Computed values

Crystal; Symmetry; Method; Result
rutile GeO2; P42/mnm; vdW-DF-cx; "cell volume V 58.60 Å³; number of atoms in the cell 6; volume per atom 9.767 Å³"
Be4NaAs3; P4/mmm; HSE06; cell volume V (8 atoms) 130.3 Å³
InI; P63/mmc; PBE; "cell volume V 171.0 Å³; number of formula units Z 2; volume per atom 42.74 Å³"
TiTaO4; P2/m; r2SCAN+rVV10; "cell volume V (Z = 1) 74.82 Å³; volume per atom 12.47 Å³"